r²SCAN predicts that Au2 Co1 Cu2 In2 Ni1 in P-4m2 (m/n superlattice, m = 1, n = 1) (remark: not the ground state) has a ρ_calc of 11.97 g/cm3.

rVV10 gives C18H19Br2FeN6O3S2 in Cc a ρ_calc of 1.885 g/cm3, an average nearest-neighbour interatomic distance of 1.220 angstrom, a cell parameter a of 8.728 angstrom, a b-axis lattice constant of 22.86 angstrom, a c-axis length of 11.44 angstrom and an angle β between the conventional lattice vectors a and c of 91.84 degrees.

r²SCAN predicts that In1 N4 P1 Zn2 in Pmn2_1 has a ρ_calc of 6.00 g/cm3, a decomposition energy ΔE_d (compound minus competing phases) of -23 meV atom⁻¹ and an atomization energy per atom of 3.94 eV atom⁻¹.

HSE gives Mg1 O6 P2 in P-31m a ρ_calc of 3.915 g/cm3, an average nearest-neighbour interatomic distance of 1.736 angstrom, a cell parameter a of 4.452 angstrom, a c-axis length of 4.503 angstrom and an average P-site bond length (6 nearest neighbors) of 1.689 angstrom. Experiment gives Mg1 O6 P2 (amorphous) a density of 2.43 g/cm³ (melt-quenched glass).

r²SCAN predicts that Y3AlN4 in Cmcm has a ρ_calc of 5.26 g/cm3, a decomposition energy ΔE_d (compound minus competing phases) of 209 meV atom⁻¹ and an atomization energy per atom of 6.06 eV atom⁻¹.

r²SCAN predicts that Co1 Pt5 in C2/m has a ρ_calc of 19.4 g/cm3.

r²SCAN+rVV10 gives Ni1 Te4 Ti1 in P3m1 a ρ_calc of 6.66 g/cm3, a decomposition energy ΔE_d (compound minus competing phases) of 17 meV atom⁻¹, an atomization energy per atom of 3.83 eV atom⁻¹ and a DOS at E_F of 0.51 per eV per atom.

r²SCAN gives B3 Lu3 N1 in P-3m1 a ρ_calc of 10.44 g/cm3, a decomposition energy ΔE_d (compound minus competing phases) of 38 meV atom⁻¹, an atomization energy per atom of 6.24 eV atom⁻¹ and a DOS at E_F of 0.24 per eV per atom.

r²SCAN+rVV10 gives amorphous germanium-tellurium-selenium (50 at.% Ge, 25 at.% Te and 25 at.% Se) (remark: a learned potential made the glass) a density d of 5.19 g/cm3.

a learned potential gives amorphous arsenic-sulfur (40 at.% As and 60 at.% S) a volumetric mass density of 2.964 g/cm3, a total atom concentration of 36.27 atoms/nm³ and a mean coordination number (MCN) of 2.402.

HSE06+D3 gives As3 Cr3 La1 in P2_1/m a ρ_calc of 6.65 g/cm3.

r²SCAN+rVV10 gives amorphous Si82Mg18 oxynitride with 66% N (remark: a learned potential made the glass) a volumetric mass density of 2.927 g/cm3, a Young modulus of 187.852 GPa, an average cation coordination number of 4.163, a mean bond distance of 1.796 angstrom and a formation energy relative to the pure elements of -1.667 eV atom⁻¹.